First-principles data

| formula | symmetry | system | observed | method | remark | result |
|---|---|---|---|---|---|---|
| indium gallium telluride InGa₂Te₄ | No. 121 | - | - | r2SCAN+rVV10 | - | reflectivity (450 nm) 38 %; reflectivity (550 nm) 33 %; reflectivity (633 nm) 27 %; reflectivity (650 nm) 26 % |
| K₂MoO₃(SeO₃) | No. 14 | - | - | r2SCAN | - | energy offset between the first and second valence bands 0.00 eV |
| GeSi₅N₈ | No. 216 | uniaxial [111] strain of -0.8% | - | r2SCAN | without LO-TO splitting | highest-frequency Γ mode without LO–TO splitting 998 cm-1 |
| Ni₂MnV₃(PO₄)₆ | No. 1 | - | - | r2SCAN+U | - | modulus of rigidity (G) 53.4 GPa; tensile modulus 143 GPa; ν 0.34; volumetric mass density 3.50 g/cm3; B 145 GPa; universal anisotropy index A^U 0.71 |
| calcium actinium copper sulfide Ca₂AcCuS₄ | No. 63 | - | - | r2SCAN shifted to the HSE06 gap | - | theoretical excess of the optical onset over the energy gap 0.64 eV; threshold energy for direct absorption of 10 per micrometer 4.14 eV; coefficient of direct absorption for 589 nm light 0.00 per μm; ideal solar cell efficiency η (thickness L = 0.5 μm, direct absorption) 5.4 % |
| wurtzite MgSe | - | - | MgSe (rock salt, Fm-3m): refractive index 2.44 (at 589 nm) | r2SCAN+rVV10 shifted to the HSE06 gap | - | refractive index at 589 nm (E ⊥ c) 2.16; index of refraction along c at a wavelength of 589 nm 2.18 |
| chromium nitride CrN₂ | No. 194 | (10-12) face, CrN₂-terminated, with CrN₂ beneath | - | r2SCAN | - | work function Φ 4.36 eV |
| KInZrCl6 | P-31c | - | - | r2SCAN+rVV10 | - | valence-band hole effective mass within the ab plane 0.78 m_e; m_h* along c 1.1 m_e |
| intermetallic SrAg₂Ga | No. 62 | - | - | r2SCAN | - | theoretical band-gap energy 0.00 eV |
| M-type LuTaO4 | C2/c | - | - | r2SCAN | - | B/G ratio 2.19; longitudinal sound velocity 5.34 km/s; transverse sound velocity 2.84 km/s; mean sound speed 3.18 km/s; θ_Debye 415 K; minimum lattice thermal conductivity κ_min 1.2 W/m-K |
| TlErS2 | R-3m | at 300 K | - | r2SCAN+rVV10 | - | lattice contribution to the thermal conductivity along a within one grain of size 100 nm 1.9 W/m-K; intragrain lattice thermal conductivity along b for a grain size of 100 nm 1.9 W/m-K; lattice thermal conductivity κ_L of an individual 100 nm crystallite along the c axis 0.87 W/m-K |
| calcium gold antimonide CaAu₆Sb₂ | No. 12 | - | - | r2SCAN | - | calcium 3d density of states at the Fermi energy per eV per calcium atom 0.20; gold 5d density of states at the Fermi energy per eV per gold atom 0.081; antimony 5s density of states at the Fermi energy per eV per antimony atom 0.039; antimony 5p density of states at the Fermi energy per eV per antimony atom 0.61 |
| intermetallic NbMo₃ | No. 225 | - | - | WC | - | theoretical band-gap energy 0.00 eV |
| intermetallic Nb₆Cu₃Ag | No. 38 | - | - | PBEsol | - | lowest zone-centre optic mode frequency (negative when imaginary) 59.09 cm-1 |
| gold zirconium sulfide AuZr₂S₄ | No. 227 | - | - | r2SCAN | - | 5d-projected electron count per Au site in the occupied bands 9.6; mean energy of the filled gold 5d states measured from the Fermi level -4.33 eV; 4d-projected electron count per Zr site in the occupied bands 2.7; 3p-projected electron count per S site in the occupied bands 4.7; mean energy of the filled sulfur 3p states measured from the Fermi level -4.52 eV |
| intermetallic LaPd₂Au | No. 51 | - | - | r2SCAN | - | total DOS at the Fermi energy calculated with SOC 0.27 per eV per atom |
| titanium tin antimonide Ti₄SnSb₂ | No. 122 | - | - | r2SCAN | - | B 70.6 GPa |
| CsRb2AgF4 | Imm2 | - | - | r2SCAN+D3(BJ) | - | formation energy per atom -2.43 eV/atom |
| C₈H₁₄CoO₁₂ | No. 2 | - | - | r2SCAN+U+rVV10 | - | electric field gradient (EFG) V_zz at cobalt nuclei 9.79 ×10²¹ V/m²; cobalt electric field gradient (EFG) asymmetry parameter 0.61; magnitude of the Co quadrupole coupling constant 99.4 MHz; highest Co NQR frequency 20.5 MHz |
| ZnInAsTe | No. 160 | - | - | HSE06 | - | HSE06 hole complexity factor 1.5; smallest eigenvalue of the HSE06 hole effective mass tensor 0.46 m_e; HSE06 hole effective mass along the heaviest direction 0.48 m_e; smallest HSE06 direct gap between the top two valence bands near the band edge 0.02 eV; assured hole complexity factor calculated with the HSE06 hybrid functional 1.5; assured valence-band density of states effective mass at the HSE06 level 0.63 m_e |
| SrNi3 | Cmcm | - | - | r2SCAN | - | formation energy per atom 0.04 eV/atom |
| potassium zinc hydride K₃ZnH₅ | No. 140 | - | - | r2SCAN | - | E above hull 0.0 meV per atom; cohesive energy (E_coh) 2.06 eV/atom; volumetric mass density 2.01 g/cm3 |
| scandium titanium antimonide ScTi₃Sb₄ | No. 166 | - | - | r2SCAN+rVV10 | - | volumetric mass density 6.24 g/cm3; decomposition energy ΔE_d (compound minus competing phases) 42 meV per atom; cohesive energy (E_coh) 4.44 eV/atom; DOS at E_F 0.61 per eV per atom |
| strontium manganese oxide SrMnO₃ | No. 20 | (010) face, terminated by half a plane of Sr₂O₂, with 2 O beneath, from the bulk band edges | - | HSE06 | - | surface ionization potential 5.69 eV |